First-principles data

Calculations on La<sub>3</sub>AuGeSe<sub>7</sub> (space group P6<sub>3</sub>, no. 173) with r2SCAN+rVV10 yield an average atomic basin volume of lanthanum from Bader analysis of 21.6 Å³, an average atomic basin volume of gold from Bader analysis of 21.9 Å³, an average atomic basin volume of germanium from Bader analysis of 14.5 Å³ and an average atomic basin volume of selenium from Bader analysis of 29.9 Å³. Calculations on SrAgAu<sub>10</sub> (space group Pmmm, no. 47) with r2SCAN meta-GGA yield a CIE L* of 80, an a* (CIELAB colour) of -1, a CIELAB b* of 6 and a C*<sub>ab</sub> of 7. Calculations on Bi<sub>2</sub>SSe<sub>2</sub> (space group R-3m, no. 166) with optB86b-vdW yield a lowest zone-centre optic mode frequency (negative when imaginary) of 41.03 1/cm. Calculations on PdGeSe (space group Pca21) with r2SCAN meta-GGA yield a reflectance at 450 nm of 54 %, a reflectance at 550 nm of 56 %, a reflectance at 633 nm of 56 % and a reflectance at 650 nm of 55 %.